Computed values

Formula, Space group, System, Theory, E_vac − E_CBM [eV], measured
cuprite (Cu2O), -, "(221)-oriented surface, top layer half a plane of Cu, then O, from the bulk band edges", r2SCAN, 4.12, "Cu2O (cuprite, Pn-3m): surface electron affinity = 3.1 eV (300 K, approximate value)"
Ga2VMoO6, C2/c, "(100)-oriented surface, top layer Ga, then O, from the bulk band edges", r²SCAN+U, 4.21, -
Sc3GaN4, C2/m, "(010)-oriented surface, slab thickness = 7.8 Å", HSE12+SOC, 2.11, -
Ca3N2, R-3c, "(01-12) surface, ending in Ca over N, from the bulk band edges", r2SCAN, 1.86, -
Ruddlesden-Popper Rb2CdCl4, -, "(110)-oriented surface, top layer half a plane of Cl, then Rb2CdCl2, from the bulk band edges", HSE06, 3.43, -
Li8SiO6, P6_3cm, "(10-10)-oriented surface, top layer Li, then LiO, from the bulk band edges", HSE06, -0.80, -
Ag5F3Br2, C2/m, "(100) surface, 5.1 Å film", PBEsol, 5.04, -
Hg3SeTe2, I-4m2, "(100)-oriented surface, slab thickness = 6.8 Å", HSE03, 4.19, -
Bi2(SO4)3, R-3, "(0001)-oriented surface, top layer Bi, then 3 O, from the bulk band edges", HSE06, 2.36, -
Tl3NbSe4, I-43m, "(100)-oriented surface, top layer 2 Se, then Tl3Nb, from the bulk band edges", r²SCAN+rVV10, 4.09, -
huanzalaite (MgWO4), -, "(010)-oriented surface, top layer 2 O, then Mg, from the bulk band edges", r2SCAN, 3.47, -
Zr6O11, Pmm2, "(011) surface, ending in O over 2 Zr, from the bulk band edges", r2SCAN, 2.84, -